DFT results

At the hybrid DFT (HSE06) level, C14H24Si2 (C2/m) shows a calculated E_gap of 5.63 eV.